DFT results

According to LDA, the Cs-Bi compound Cs3Bi (Fm-3m) has a conventional cell volume (Z = 4) of 714.6 Å³.
According to r²SCAN, the Ce-Au-Zn compound CeAu4Zn2 (I4/mmm) has a conventional cell volume of 262.1 Å³, a number of formula units Z of 2 and a volume per atom of 18.72 Å³.
According to vdW-DF2, SnSrSeO6 (P312) has a conventional cell volume of 133.5 Å³, a number of formula units Z of 1 and a volume per atom of 14.83 Å³.
At the SevenNet-l3i5 (machine-learned potential) level, lanthanum silver oxide (LaAg2O4) (I4_1/a) shows a conventional cell volume (28 atoms) of 396.9 Å³.
According to PET-OMAD-S (machine-learned potential), Ba4Sb2O (I4mm) has a conventional cell volume of 497.2 Å³, a number of formula units Z of 2 and a volume per atom of 35.51 Å³.
According to PBE, silver bismuth sulfide (AgBiS2) (I4_1/amd) has a conventional cell volume of 366.6 Å³ and a number of atoms in the cell of 16.
According to r²SCAN, Zn4TeSSe2 (Cm) has a conventional cell volume (16 atoms) of 372.7 Å³ and a volume per atom of 23.30 Å³.
According to PET-OMAD-S (machine-learned potential), Pt3AuZn4 (P4/mmm) has a conventional cell volume of 114.2 Å³ and a number of atoms in the cell of 8.
At the PET-MAD-S 1.6 (machine-learned potential) level, AlGa3N2P2 (Cmm2) shows a conventional cell volume (16 atoms) of 244.7 Å³ and a volume per atom of 15.29 Å³.
According to r²SCAN, AgNa2PO4 (I-42m) has a conventional cell volume (16 atoms) of 216.5 Å³.
According to PBE, SiGe (P6_3/mmc) has a conventional cell volume of 74.31 Å³ and a number of atoms in the cell of 4.
According to MACE-MPA-0 (machine-learned potential), Pb2TeS (P4/mmm) has a conventional cell volume of 127.0 Å³ and a number of formula units Z of 1.
According to r²SCAN, InGa2N3 (Pmn21) has a conventional cell volume (12 atoms) of 152.6 Å³.
At the PET-MAD-S 1.6 (machine-learned potential) level, Sr3STe2 (I4/mmm) shows a conventional cell volume (Z = 2) of 410.1 Å³.
At the PET-OMat-S (machine-learned potential) level, tin oxide (SnO2) (P6_3/mmc) shows a conventional cell volume (Z = 4) of 353.2 Å³.
At the PBEsol level, the Pt-Ag-In compound PtAg2In (I-4m2) (remark: doubtful: it relaxed to a cell whose proportions differ from the given one's by over 8%) shows a conventional cell volume of 135.6 Å³ and a number of atoms in the cell of 8.
At the MACE-MPA-0+D3(BJ) (machine-learned potential) level, CsK2AsO4 (I-42m) shows a conventional cell volume of 328.4 Å³ and a number of atoms in the cell of 16.
At the vdW-DF level, iridium palladium oxide (IrPdO4) (Cmmm) (remark: doubtful) shows a conventional cell volume (12 atoms) of 138.7 Å³.
At the PET-OMat-S (machine-learned potential) level, ruthenium palladium nickel silicide (Ru4PdNi3Si4) (Pm) shows a conventional cell volume (12 atoms) of 151.6 Å³.
At the PET-OMat-S (machine-learned potential) level, yttrium scandium antimonide (YScSb4) (Amm2) shows a conventional cell volume of 312.3 Å³ and a number of formula units Z of 2.
According to PET-MAD (a learned potential that was trained on r2SCAN), at its own relaxed structure and not DFT's, rock-salt LiCl (Fm-3m) has a conventional cell volume of 134.2 Å³ and a number of atoms in the cell of 8.
At the BEEF-vdW level, ZrHfCN (Pmn2_1) shows a conventional cell volume of 104.0 Å³ and a number of formula units Z of 2.
According to PET-OMat-S (machine-learned potential), calcium nickel copper silicide (CaNiCuSi) (P-6m2) has a conventional cell volume (Z = 2) of 139.7 Å³.
According to r²SCAN, iron nickel sulfide (Fe2Ni2S) (I4/m) has a conventional cell volume (40 atoms) of 559.2 Å³ and a volume per atom of 13.98 Å³.
According to PBEsol, calcium boride (CaB6) (Pm-3m) has a conventional cell volume of 70.31 Å³, a number of formula units Z of 1 and a volume per atom of 10.04 Å³.
According to r2SCAN+rVV10, the Ni-Rh-Ir compound Ni2RhIr2 (Cm) has a conventional cell volume (10 atoms) of 125.6 Å³ and a volume per atom of 12.56 Å³.
According to r²SCAN, RuRh7As4 (P-43m) has a conventional cell volume (Z = 1) of 184.6 Å³ and a volume per atom of 15.38 Å³.
At the PBE level, scandium gallium oxide (Sc3GaO6) (R3) shows a conventional cell volume (hexagonal axes) of 344.8 Å³ and a number of formula units Z of 3.
At the r²SCAN level, half-Heusler BiCuMg (F-43m) shows a conventional cell volume of 257.3 Å³ and a number of atoms in the cell of 12.
According to MS0, zinc scandium tin nitride (ZnSc2SnN4) (I-4) has a conventional cell volume (Z = 2) of 227.2 Å³.
At the PBEsol level, Ni2AgAl4 (R3m) shows a conventional cell volume (hexagonal axes, 21 atoms) of 295.6 Å³ and a volume per atom of 14.08 Å³.
At the r²SCAN level, the Y-Ni-In compound YNi4In6 (I-42m) shows a conventional cell volume of 418.4 Å³ and a number of formula units Z of 2.